Crystal; Space group; Case; Functional; Remark; Result
tetragonal Mn4FePtPd4; P4mm; using the Mn4FePtNi4 cell parameters; HSE; -; "density of states within about 0.2 eV of the Fermi level 0.273 states/eV per atom; spin polarisation near the Fermi level -19.70 %; largest spin moment on one atom 4.271 μB"
Fr2SnTeSe2; C2/m; -; r²SCAN+rVV10; -; "band centre from the valence band top (filled shells, Te 5p) -0.82 eV; electrons per atom (filled shells, Se 4p) 4.8; band centre from the valence band top (filled shells, Se 4p) -1.59 eV"
trigonal Pr2O2Se(01-11)/cubic CdTe(110) junction; -; -; r²SCAN+rVV10 with HSE06 band edges; 4f levels left out; "valence offset (film less substrate) -0.597 eV; conduction offset (film less substrate) 1.11 eV"
tetragonal NbAg5Zn4; P4/mmm; -; PET-OMat-S (machine-learned potential); -; "shear modulus (Hill average) 24.29 GPa; Young's modulus (Hill average) 67.19 GPa; elastic constant C11 142.4 GPa; elastic constant C12 62.29 GPa; elastic constant C13 89.66 GPa; elastic constant C33 99.37 GPa"
β-In0.25Ga1.75O3/β-AlIn0.5Ga0.5O3 on β-Al0.5In0.5GaO3(−201); -; -; a dielectric-dependent hybrid with spin–orbit coupling; this method failed a lab check: barrier for holes; hole barrier from the first layer into the second 0.0351 eV
trigonal Nb2MoSe4Te2; P3m1; uniaxial [1-100] strain of -1%; r²SCAN+rVV10; -; calculated band gap 0.00 eV
LaCuTa2O7Br; P4/mmm; -; r²SCAN; -; "Neel temperature 25 K; mean field temperature 62 K; Curie Weiss temperature -109 K; magnon bandwidth 39 meV; fastest magnon speed 22 km/s; slowest magnon speed 7.2 km/s"
monoclinic LaTiOSe2; C2/m; -; r²SCAN; -; "energy above hull 18 meV/atom; cohesive energy 5.74 eV/atom; density 6.04 g/cm³"
1T-SnSeS; -; Se-on-S antisite (Se_S); r²SCAN+rVV10 with HSE06 band edges; -; "unpaired electrons (charge +1) 1; unpaired electrons (charge 0) 0.00"
cubic K3InF6; Pn-3; -; r²SCAN; -; density 3.19 g/cm³
YAuSi; P31m; Li substituting for Au, 1 in 9; GGA-PBEsol; -; density of states within about 0.4 eV of the Fermi level 0.229 states/eV per atom
monoclinic NiPt5Te12; C2/m; -; r²SCAN+rVV10; -; calculated band gap with spin-orbit coupling 0.00 eV
CoSe; -; sheet; GGA-PBEsol; -; work function 4.41 eV
tetragonal Y2FeIr3P4; P-4m2; -; r²SCAN; -; "field gradient Vzz (Y) 1.15 ×10²¹ V/m²; field gradient's asymmetry (Y) 0.64; field gradient's asymmetry (Fe) 0.00"
trigonal Nb2CSTe; P3m1; -; rev-vdW-DF2; -; formation energy -0.82 eV/atom
tetragonal EuCuSF; P4/nmm; -; r²SCAN; -; "nearest neighbours (Cu–S) 2.41 Å; nearest neighbours (Eu–F) 2.46 Å"
rhombohedral Ca3Mn2O8; R-3m; -; r²SCAN+U; -; distance to the next valence band of its spin 0.01 eV
junction between AlP and GaAs (substrate: GaAs(001)); -; -; HSE06 with spin–orbit coupling; -; "electron barrier from the first layer into the second 0.337 eV; hole barrier from the first layer into the second -0.919 eV; calculated first layer's gap 1.89 eV; calculated second layer's gap 1.30 eV"
tetragonal Ni3AuAl2; P4/mmm; -; r²SCAN; -; "interband ε2 (3 eV) 7.5; interband ε2 (5 eV) 7.7"
LiNdP4O12; C2/c; -; r²SCAN; -; "elastic constant (C11) 125 GPa; elastic constant (C12) 14.7 GPa; elastic constant (C13) 38.1 GPa; elastic constant (C22) 130 GPa; elastic constant (C23) 36.2 GPa; elastic constant (C33) 112 GPa"
orthorhombic Pd2Si; Pnma; -; r²SCAN; -; bulk modulus 185 GPa
cubic Ti3CrFe2N; Fd-3m; double counting: fixed, bands: pbesol, kelvin: 600; PBEsol+DMFT at 600 K with a fixed double counting, paramagnetic; -; "paramagnet's gap by DMFT 0.0 eV; mass enhancement by DMFT 1.40; electronic heat capacity coefficient γ by DMFT, per formula unit 16.3 mJ/(mol K²); paramagnet's largest lasting local moment along one axis by DMFT 0.40 μB; largest instantaneous local moment along one axis by DMFT 2.06 μB"
amorphous (ZnO)0.18(GeO2)0.05(TeO2)0.77; -; -; r²SCAN+rVV10; "a learned potential made the glass; this method failed its lab check; its conductivities tend to be low"; "Allen-Feldman thermal conductivity at 300 K 0.498 W/(m K); thermal diffusivity at 300 K 0.236 mm²/s"
HfSiAs; P4/nmm; -; r²SCAN; -; "plasma frequency 5.26 eV; rms Fermi velocity 8.10 ×10⁵ m/s; resistivity times mean free path 15.0 ×10⁻¹⁶ Ω m²; lowest plasma frequency 2.69 eV; highest plasma frequency 6.15 eV; resistivity times mean free path along best axis 11.1 ×10⁻¹⁶ Ω m²"